According to r2SCAN, orthorhombic Ta5Sb in No. 65 has an imaginary part of the dielectric constant due to interband transitions at 0.5 eV of 55, an imaginary part of the dielectric constant due to interband transitions at 0.75 eV of 45, an imaginary part of the dielectric constant due to interband transitions at 1 eV of 39, an imaginary part of the dielectric constant due to interband transitions at 1.25 eV of 35, an imaginary part of the dielectric constant due to interband transitions at 1.5 eV of 34 and an imaginary part of the dielectric constant due to interband transitions at 2 eV of 25.
According to r2SCAN, tetragonal Ca2HfIr4Ge3 in No. 115 has an imaginary part of the dielectric constant due to interband transitions at 3 eV of 13 and an imaginary part of the dielectric constant due to interband transitions at 5 eV of 7.4.
At the r2SCAN level, tetragonal SrMg2In9 in No. 123 shows an imaginary part of the dielectric constant due to interband transitions at 0.5 eV of 170, an imaginary part of the dielectric constant due to interband transitions at 0.75 eV of 119, an imaginary part of the dielectric constant due to interband transitions at 1 eV of 85, an imaginary part of the dielectric constant due to interband transitions at 1.25 eV of 50, an imaginary part of the dielectric constant due to interband transitions at 1.5 eV of 31 and an imaginary part of the dielectric constant due to interband transitions at 2 eV of 14.
At the r2SCAN level, CuAg4 in C2/m shows an imaginary part of the dielectric constant due to interband transitions at 0.5 eV of 21, an imaginary part of the dielectric constant due to interband transitions at 0.75 eV of 7.4, an imaginary part of the dielectric constant due to interband transitions at 1 eV of 2.9, an imaginary part of the dielectric constant due to interband transitions at 1.25 eV of 1.4, an imaginary part of the dielectric constant due to interband transitions at 1.5 eV of 0.80 and an imaginary part of the dielectric constant due to interband transitions at 2 eV of 1.2.
At the r2SCAN level, tetragonal La2YIn9 in No. 123 shows an imaginary part of the dielectric constant due to interband transitions at 0.5 eV of 60, an imaginary part of the dielectric constant due to interband transitions at 0.75 eV of 26, an imaginary part of the dielectric constant due to interband transitions at 1 eV of 41, an imaginary part of the dielectric constant due to interband transitions at 1.25 eV of 43, an imaginary part of the dielectric constant due to interband transitions at 1.5 eV of 37 and an imaginary part of the dielectric constant due to interband transitions at 2 eV of 23.
At the r2SCAN level, tetragonal Ca2Rh3IrGe4 in No. 115 shows an imaginary part of the dielectric constant due to interband transitions at 0.5 eV of 19, an imaginary part of the dielectric constant due to interband transitions at 0.75 eV of 28, an imaginary part of the dielectric constant due to interband transitions at 1 eV of 20, an imaginary part of the dielectric constant due to interband transitions at 1.25 eV of 18, an imaginary part of the dielectric constant due to interband transitions at 1.5 eV of 17 and an imaginary part of the dielectric constant due to interband transitions at 2 eV of 16.
According to r2SCAN, D019 Fe3Sn in P63/mmc has an imaginary part of the dielectric constant due to interband transitions at 3 eV of 12 and an imaginary part of the dielectric constant due to interband transitions at 5 eV of 7.2.
At the r2SCAN+rVV10 level, tetragonal CaLa2AlN in No. 123 shows an imaginary part of the dielectric constant due to interband transitions at 0.5 eV of 30, an imaginary part of the dielectric constant due to interband transitions at 0.75 eV of 19, an imaginary part of the dielectric constant due to interband transitions at 1 eV of 15, an imaginary part of the dielectric constant due to interband transitions at 1.25 eV of 17, an imaginary part of the dielectric constant due to interband transitions at 1.5 eV of 17 and an imaginary part of the dielectric constant due to interband transitions at 2 eV of 18.
According to r2SCAN, ScNi2B4 in Immm has an imaginary part of the dielectric constant due to interband transitions at 0.5 eV of 34, an imaginary part of the dielectric constant due to interband transitions at 0.75 eV of 19, an imaginary part of the dielectric constant due to interband transitions at 1 eV of 20, an imaginary part of the dielectric constant due to interband transitions at 1.25 eV of 22, an imaginary part of the dielectric constant due to interband transitions at 1.5 eV of 28 and an imaginary part of the dielectric constant due to interband transitions at 2 eV of 18.
According to r2SCAN, monoclinic La5Ni2Au5 in No. 12 has an imaginary part of the dielectric constant due to interband transitions at 0.5 eV of 84, an imaginary part of the dielectric constant due to interband transitions at 0.75 eV of 46, an imaginary part of the dielectric constant due to interband transitions at 1 eV of 36, an imaginary part of the dielectric constant due to interband transitions at 1.25 eV of 29, an imaginary part of the dielectric constant due to interband transitions at 1.5 eV of 23 and an imaginary part of the dielectric constant due to interband transitions at 2 eV of 16.
At the r2SCAN level, tetragonal LaRu2As2 in No. 139 shows an imaginary part of the dielectric constant due to interband transitions at 0.5 eV of 18, an imaginary part of the dielectric constant due to interband transitions at 0.75 eV of 17, an imaginary part of the dielectric constant due to interband transitions at 1 eV of 15, an imaginary part of the dielectric constant due to interband transitions at 1.25 eV of 13, an imaginary part of the dielectric constant due to interband transitions at 1.5 eV of 15 and an imaginary part of the dielectric constant due to interband transitions at 2 eV of 15.
At the r2SCAN level, orthorhombic Tm3Mg2Al2 in No. 65 shows an imaginary part of the dielectric constant due to interband transitions at 0.5 eV of 59, an imaginary part of the dielectric constant due to interband transitions at 0.75 eV of 37, an imaginary part of the dielectric constant due to interband transitions at 1 eV of 35, an imaginary part of the dielectric constant due to interband transitions at 1.25 eV of 31, an imaginary part of the dielectric constant due to interband transitions at 1.5 eV of 24 and an imaginary part of the dielectric constant due to interband transitions at 2 eV of 17.
According to r2SCAN, trigonal Np2AsON in No. 156 has an imaginary part of the dielectric constant due to interband transitions at 0.5 eV of 6.9, an imaginary part of the dielectric constant due to interband transitions at 0.75 eV of 14, an imaginary part of the dielectric constant due to interband transitions at 1 eV of 13, an imaginary part of the dielectric constant due to interband transitions at 1.25 eV of 14, an imaginary part of the dielectric constant due to interband transitions at 1.5 eV of 13 and an imaginary part of the dielectric constant due to interband transitions at 2 eV of 16.
According to r2SCAN, tetragonal Nb2GeSiSb2 in No. 115 has an imaginary part of the dielectric constant due to interband transitions at 3 eV of 26 and an imaginary part of the dielectric constant due to interband transitions at 5 eV of 20.
At the r2SCAN level, rhombohedral Ag6InGa8 in No. 148 shows an imaginary part of the dielectric constant due to interband transitions at 0.5 eV of 149, an imaginary part of the dielectric constant due to interband transitions at 0.75 eV of 100, an imaginary part of the dielectric constant due to interband transitions at 1 eV of 71, an imaginary part of the dielectric constant due to interband transitions at 1.25 eV of 52, an imaginary part of the dielectric constant due to interband transitions at 1.5 eV of 42 and an imaginary part of the dielectric constant due to interband transitions at 2 eV of 26.
At the r2SCAN level, BaSr2Sn6 in P6/mmm shows an imaginary part of the dielectric constant due to interband transitions at 3 eV of 11 and an imaginary part of the dielectric constant due to interband transitions at 5 eV of 6.3.